- YNbSi (P4/nmm): PET-MAD-S 1.6 (machine-learned potential) lowest optical phonon at the zone centre (negative if imaginary) 120.5 cm⁻¹